hexagonal BeHf3B5 in P-62m, (11-21) slab
functional: GGA-PBEsol
surface formation energy: 3.26 J/m^2

tetragonal Cr4V3Nb in P4/mmm
functional: r²SCAN
unscreened plasma frequency: 5.63 eV
rms Fermi velocity ⟨v_F²⟩^(1/2): 4.19 ×10⁵ m/s
ρλ: 7.19 ×10⁻¹⁶ Ω m²
lowest plasma frequency ω_p: 5.57 eV
maximum plasma frequency: 5.66 eV
ρλ product along the best axis: 7.02 ×10⁻¹⁶ Ω m²